compound	symmetry	functional	polar optical phonon (POP) fraction of intrinsic electron scattering at 900 K [%]	n-type power factor anisotropy at 900 K (AMSET, best-axis peak over worst-axis value at the same doping)	n-type PF_max at 900 K (AMSET, best axis) [μW/(cm K²)]	σ (AMSET, n_e = 10¹⁹ cm⁻³, T = 900 K) [S/cm]	electron mobility at n = 10¹⁹ cm⁻³ and 900 K (AMSET) [cm²/Vs]
RbLaS₄	P4/nbm	AMSET without the carriers' screening of phonons (r2SCAN's bands fitted to HSE06's, with spin-orbit coupling)	92	100.0	26.4	6	4